Calculated properties

With DFT-r2SCAN, we obtain for the Sc(Hf)–Sr(Hf) complex in HfO2 (Pca2_1) a trap level Et − Ev (-1/0) of 0.19 eV and a trap level Et − Ev (-3/-1) of 0.78 eV. Calculations on S vacancy in La3ONS2 (C2/m) (site 4i at 0.37 0 0.52) with DFT-HSE06 (remark: further charges may be stable) yield a trap level Et − Ev (+1/+2) of 1.73 eV, a trap depth Ec − Et (+1/+2) of 1.20 eV, a trap level Et − Ev (0/+1) of 2.64 eV and a trap depth Ec − Et (0/+1) of 0.28 eV. Calculations on V(P) in chalcopyrite ZnGeP2 with DD-RSH-CAM yield a trap level Et − Ev (0/+1) of 0.55 eV, a trap depth Ec − Et (0/+1) of 1.36 eV, a trap level Et − Ev (-1/0) of 0.92 eV and a trap depth Ec − Et (-1/0) of 0.99 eV. With r2SCAN with HSE06 band edges, we obtain for a vanadium dopant on a magnesium site in SrMg3TiN4 (I4_1/a) (site 16f at 0.02 0.41 0.06) a trap level Et − Ev (-1/0) of 3.15 eV, a trap depth Ec − Et (-1/0) of 0.44 eV and a trap level Et − Ev (-2/-1) of 3.53 eV. With PBE0, we obtain for Be(Al) in corundum (Al2O3) a trap level Et − Ev (+1/+2) of 0.75 eV, a trap level Et − Ev (0/+1) of 1.20 eV and a trap level Et − Ev (-1/0) of 1.56 eV. Calculations on F(Te) in AgCuAl2Te4 (I-42m) with DFT-HSE06 yield a trap level Et − Ev (-1/+1) of 0.77 eV and a trap depth Ec − Et (-1/+1) of 0.72 eV. With r2SCAN with HSE06 band edges, we obtain for Mg(Dy) in double perovskite Ba2DySbO6 (remark: 4f levels left out) a trap level Et − Ev (-1/0) of 0.84 eV and a trap depth Ec − Et (-1/0) of 4.79 eV. Calculations on H(i) in Ag2CdSnSe3S (Cm) with r2SCAN+rVV10 with HSE06 band edges yield a trap level Et − Ev (0/+1) of 0.81 eV and a trap depth Ec − Et (0/+1) of 0.01 eV. Calculations on As(Si) in chalcopyrite ZnSiAs2 (I-42d) with r2SCAN with HSE06 band edges yield a trap level Et − Ev (0/+1) of 1.00 eV, a trap depth Ec − Et (0/+1) of 0.77 eV, a trap level Et − Ev (-1/0) of 1.42 eV and a trap depth Ec − Et (-1/0) of 0.34 eV. Calculations on V(Se) in CsErZnSe3 (Cmcm) (site 8f at 0 0.38 0.56) with r2SCAN+rVV10 with HSE06 band edges (remark: further charges may be stable; 4f levels left out) yield a trap level Et − Ev (+1/+2) of 1.08 eV, a trap depth Ec − Et (+1/+2) of 1.97 eV, a trap level Et − Ev (0/+1) of 1.19 eV and a trap depth Ec − Et (0/+1) of 1.86 eV. Calculations on S(F) in fluorite CaF2 with DFT-HSE06 (remark: further charges may be stable) yield a trap level Et − Ev (-1/0) of 4.83 eV and a trap depth Ec − Et (-1/0) of 4.62 eV. With r2SCAN with HSE06 band edges, we obtain for Te on Bi's site in Y3BiO3 (C2/m) a trap level Et − Ev (-1/+1) of 0.28 eV and a trap depth Ec − Et (-1/+1) of 0.43 eV. With r2SCAN+rVV10 with HSE06 band edges, we obtain for Si(Ga) in Sr2GaAlSe5 (Cmc2_1) (remark: further charges may be stable) a trap level Et − Ev (-1/+1) of 2.16 eV and a trap depth Ec − Et (-1/+1) of 0.11 eV. With PBE0, we obtain for Mg on Si's site in β-Si3N4 (P63/m) a trap level Et − Ev (-1/0) of 0.91 eV and a trap level Et − Ev (-2/-1) of 1.79 eV. With DFT-HSE06, we obtain for the S(P)–Si(In) complex in ZB InP a trap level Et − Ev (+1/+2) of 1.33 eV and a trap depth Ec − Et (+1/+2) of 0.02 eV. Calculations on N(Ga) in La2GaN3 (C2/c) with DFT-HSE06 yield a trap level Et − Ev (0/+2) of 1.35 eV and a trap depth Ec − Et (0/+2) of 1.28 eV. Calculations on H(i) in Cd5OS4 (I-4m2) with DFT-HSE06 yield a trap level Et − Ev (0/+1) of 1.72 eV and a trap depth Ec − Et (0/+1) of 0.02 eV. With DD-RSH-CAM, we obtain for N(Se) in Ag2BeSnSe4 (I-4) a trap level Et − Ev (-1/0) of 0.38 eV and a trap depth Ec − Et (-1/0) of 1.39 eV. With DFT-HSE06, we obtain for Se on Zn's site in Zn3SeS2 (Cc) (site 4a at 0.02 0.41 0.01) a trap level Et − Ev (+1/+2) of 0.25 eV, a trap depth Ec − Et (+1/+2) of 2.73 eV, a trap level Et − Ev (0/+1) of 0.82 eV, a trap depth Ec − Et (0/+1) of 2.16 eV, a trap level Et − Ev (-1/0) of 2.07 eV and a trap depth Ec − Et (-1/0) of 0.91 eV. Calculations on Mg(Y) in cubic KY3F10 with r2SCAN with HSE06 band edges yield a trap level Et − Ev (-1/0) of 3.14 eV and a trap depth Ec − Et (-1/0) of 6.02 eV. With DFT-HSE06, we obtain for Sr(Ag) in AgCuZnSnTe4 (I-4) a trap level Et − Ev (0/+1) of 0.44 eV and a trap depth Ec − Et (0/+1) of 0.00 eV. Calculations on Al(Cu) in CuAlS2 (P-4m2) with DFT-HSE06 (remark: further charges may be stable) yield a trap level Et − Ev (0/+2) of 1.78 eV and a trap depth Ec − Et (0/+2) of 0.98 eV. Experimentally, ZnS (phase not stated) has a defect level below the conduction band of 0.18 eV (for Al, donor) and a defect level below the conduction band of 74 meV (for Al, donor, cation site). With r2SCAN with HSE06 band edges, we obtain for Al(Zn) in 6H-ZnS (P6_3mc) (site 2b at 1/3 2/3 0.17) a trap level Et − Ev (0/+1) of 3.35 eV and a trap depth Ec − Et (0/+1) of 0.04 eV. Calculations on Cu vacancy in stannite Cu2CdSnSe4 (I-42m) with DFT-HSE06 yield a trap level Et − Ev (-1/0) of 0.04 eV and a trap depth Ec − Et (-1/0) of 0.57 eV. Calculations on Cl(S) in orthorhombic perovskite CaZrS3 (site 4c at 0.46 0.25 0.63) with DFT-HSE06 yield a trap level Et − Ev (0/+1) of 2.03 eV and a trap depth Ec − Et (0/+1) of 0.00 eV. Calculations on V(Al) in Sr3Al3Ge2SbO14 (P321) with DFT-HSE06 yield a trap level Et − Ev (+2/+3) of 0.94 eV, a trap depth Ec − Et (+2/+3) of 4.53 eV, a trap level Et − Ev (+1/+2) of 1.24 eV, a trap depth Ec − Et (+1/+2) of 4.23 eV, a trap level Et − Ev (-1/+1) of 2.31 eV and a trap depth Ec − Et (-1/+1) of 3.15 eV. With DFT-HSE06, we obtain for Li(i) in LiMg4Os2H13 (P6_3/mmc) (remark: further charges may be stable) a trap level Et − Ev (0/+1) of 4.09 eV and a trap depth Ec − Et (0/+1) of 0.50 eV. Calculations on interstitial Be in ZnBeTe2 (Pmn21) with r2SCAN+rVV10 with HSE06 band edges (remark: further charges may be stable) yield a trap level Et − Ev (-2/0) of 2.18 eV and a trap depth Ec − Et (-2/0) of 0.39 eV. With r2SCAN+rVV10 with HSE06 band edges, we obtain for K(Ba) in BaCuScTe2Se (Cmcm) a trap level Et − Ev (-1/0) of 0.01 eV and a trap depth Ec − Et (-1/0) of 1.00 eV. With r2SCAN with HSE06 band edges, we obtain for Se vacancy in Ag2AlBSe4 (I-4) a trap level Et − Ev (0/+2) of 0.67 eV, a trap depth Ec − Et (0/+2) of 1.69 eV, a trap level Et − Ev (-1/0) of 1.70 eV, a trap depth Ec − Et (-1/0) of 0.66 eV, a trap level Et − Ev (-2/-1) of 2.27 eV and a trap depth Ec − Et (-2/-1) of 0.09 eV. Calculations on Mg on Sc's site in wolframite-type ScTaO4 (P2/c) with DD-RSH-CAM yield a trap level Et − Ev (+2/+3) of 1.22 eV, a trap depth Ec − Et (+2/+3) of 5.86 eV, a trap level Et − Ev (-1/0) of 1.84 eV and a trap depth Ec − Et (-1/0) of 5.24 eV. With r2SCAN with HSE06 band edges, we obtain for F(O) in orthorhombic LaYO3 (Pnma) (site 8d at 0.19 0.57 0.69) (remark: further charges may be stable) a trap level Et − Ev (0/+1) of 5.33 eV, a trap depth Ec − Et (0/+1) of 0.98 eV, a trap level Et − Ev (-1/0) of 5.33 eV and a trap depth Ec − Et (-1/0) of 0.98 eV.